First-principles data

MgLaAuGa [No. 216] / MS-PBEl / cell volume 362.1 Å³ / number of formula units Z 4